RbSrPuBr₆ [P3̄1c] | r²SCAN+U | local magnetic moment on Pu 4.81 μ_B
Tl₃CuZn₂F₉ [C2/m] | r2SCAN meta-GGA | local magnetic moment on Cu 0.77 μ_B
Cs₂TaI₂Cl₄ [I4/mmm] | r²SCAN+rVV10 | local magnetic moment on Ta 0.55 μ_B
Na₂PuTiSe₄ [P2/m] | r2SCAN meta-GGA | local magnetic moment on Pu 4.66 μ_B | local magnetic moment on Ti 1.04 μ_B
BaSrCa₂Rh [P4/mmm] | r2SCAN meta-GGA | local magnetic moment on Ba 0.21 μ_B | local magnetic moment on Rh 0.15 μ_B
Rb2CoPu3O12 [P-1] | r²SCAN+U | local magnetic moment on Co 2.84 μ_B
Ti₃Nb₃Bi₂ [R32] | r2SCAN meta-GGA | local magnetic moment on Ti 0.37 μ_B
Cs2RhCl6 [Fm-3m] | r²SCAN+rVV10 | local magnetic moment on Rh 0.60 μ_B | local magnetic moment on Cl 0.04 μ_B
Ni₅Rh₅Ir₂ [C2/m] | r2SCAN meta-GGA | local magnetic moment on Ir 0.38 μ_B
CsNp2Se6 [C2/m] | r²SCAN+rVV10 | local magnetic moment on Np 3.44 μ_B
La₅Ga₂Te₂ [Cmce] | r²SCAN+rVV10 | local magnetic moment on Ga -0.03 μ_B
RbEu(SeO4)2 [C2/m] | r2SCAN meta-GGA | local magnetic moment on Eu 5.95 μ_B